1. C13H10NO2P (space group C2): r2SCAN+rVV10 distance to the next valence band 0.01 eV
2. MnSr2AsO6 (space group I4/m), at 600 K: r2SCAN+U frequency below which heat is carried in 100 nm grains (50%) 97 cm-1, frequency below which heat is carried in 100 nm grains (90%) 345 cm-1
3. SnGe2 (space group Cmcm): DFT-LDA density of states within about 0.4 eV of the Fermi level 0.205 states/eV per atom
4. NiTi (space group Pnma): r2SCAN meta-GGA mean Bader charge (Ti) 1.31 e, mean Bader charge (Ni) -1.31 e
5. MnS2O6F2 (space group P-3): r2SCAN+SOC magnetic anisotropy constant 0.028 MJ/m³, magnetic anisotropy energy 0.026 meV per magnetic atom
6. film of Cmcm Hf3AlN(001) on P6_3/mmc Tl(10-11): r2SCAN+rVV10 work of separation 1.78 J/m², shortest distance across 2.78 Å, contact potential 0.39 eV
7. UAgRbS3 (space group Cmcm): HSE06 hybrid DFT theoretical least direct gap 2.54 eV
8. In4As3S (space group I-42m): r2SCAN meta-GGA phonon-limited resistivity at 300 K 46.0 μΩ cm